Computed values

Within DFT (r2SCAN), Ti4Ga5Al [P4/m] is found to have an energy above the hull (EAH) of 0.0 meV atom⁻¹, an atomization energy per atom of 4.16 eV/atom, a N(EF) of 0.52 per eV per atom, a Sommerfeld constant without mass enhancement of 12.2 mJ/(mol K²) and a volumetric mass density of 6.04 g/cm³. Within DFT (r2SCAN), Al6Ga2Ni [Immm] is found to have an energy above the hull (EAH) of 14 meV atom⁻¹, an atomization energy per atom of 3.72 eV/atom, a N(EF) of 0.24 per eV per atom, a Sommerfeld constant without mass enhancement of 5.04 mJ/(mol K²) and a volumetric mass density of 3.88 g/cm³. Within self-consistent phonons (a learned potential corrected by r²SCAN, on DFT's structure as the potential relaxed it when warm), TlCsP2S6 [Imm2] (temperature: 300) is found to have a SCPH vibrational entropy S_vib at 300 K (r2SCAN-corrected potential) of 361 J/(mol K), a temperature above which the structure is dynamically stable by SCPH with a machine-learning potential corrected to r2SCAN of 0.0 K and an anharmonicity score at 300 K for classical nuclei from SCPH with an r²SCAN-corrected ML potential of 0.26. Within DFT (r2SCAN), InAu6Hf2 [C2/m] is found to have an energy above the hull (EAH) of 27 meV atom⁻¹, an atomization energy per atom of 4.42 eV/atom, a N(EF) of 0.24 per eV per atom, a Sommerfeld constant without mass enhancement of 5.13 mJ/(mol K²), a volumetric mass density of 16.44 g/cm³ and a formation energy per atom including spin-orbit coupling of -0.484 eV/atom.